DFT results

Co$_3$AsTe$_4$ in I$\bar{4}$2m by PBEsol+DMFT -> γ 101.12 mJ/(mol K²)
W$_3$VS$_3$Se$_5$ in P3m1 by PBEsol+DMFT -> γ 14.05 mJ/(mol K²)